| Compound | Space group | System | Theory | Remark | Work function [eV] |
|---|---|---|---|---|---|
| orthorhombic BaMgInAl$_2$ | Imm2, No. 44 | (013) facet, Mg termination above Al | DFT-r2SCAN | - | 3.4 |
| rhombohedral ZrNb$_8$ | R$\bar{3}$, No. 148 | (01$\bar{1}$2) facet | DFT-r2SCAN | - | 4.0 |
| hexagonal Co$_2$Al$_5$ | P6$_3$/mmc, No. 194 | (10$\bar{1}$1) facet, Al termination above 2 Co | DFT-r2SCAN | - | 4.5 |
| NaBa2OsO6 | Fm-3m | (100) surface, ending in half a plane of O over 2 Ba | DFT-r2SCAN | - | 2.1 |
| Fe2Pt5 | C2/c | (101) surface | DFT-r2SCAN | - | 4.8 |
| CaCo2Ga3 | Cmcm | (001) surface, ending in CaGa3 over 2 Co | DFT-r2SCAN | - | 3.2 |
| WFe4B2P | I4/mcm | (001) surface | DFT-r2SCAN | - | 4.8 |
| CsCl-type LaAg | - | (110) facet, 10.6 Å slab | DFT-HSE06 | - | 2.9 |
| NbWSSe3 | Pmn21 | sheet, 2 layers | r2SCAN+D3(BJ) | doubtful | 5.7 |